Calculations on BeIBr (Pmc21) with rev-vdW-DF2 yield a computed least direct gap of 2.72 eV.